First-principles data

Q: What does HSE06 give for CaCrF5 [C2/c]?
A: The theoretical smallest direct band-gap energy E_g,dir is 5.18 eV.

Task: estimate the GW (G₀W₀@r2SCAN) result for P4ON6 [Pnnm].
Answer: theoretical energy band gap 7.11 eV

Q: What does r2SCAN give for the (101) surface of MgSb2S4 [Pnma]?
A: The surface energy σ is 0.27 J/m2.

Task: estimate the r2SCAN result for Ti11Fe4Zn9 [Cmmm].
Answer: atomic volume 14.7 Å3/atom

Task: estimate the r2SCAN+rVV10 result for Rb6MgS4 [P63mc].
Answer: electron effective mass m* 0.47 m0

Q: What does r2SCAN+rVV10 give for Y2Ru [I4/mmm]?
A: The incompressibility is 65 GPa.

Q: What does r2SCAN give for the (100) surface of CoIr3 [C2/m] (terminated by 2 Ir, with CoIr beneath)?
A: The work function Φ is 5.40 eV.

Task: estimate the r2SCAN result for Sr3ZnIn3 [C2/m].
Answer: electronic density of states at the Fermi level N(E_F) 0.73 per eV per atom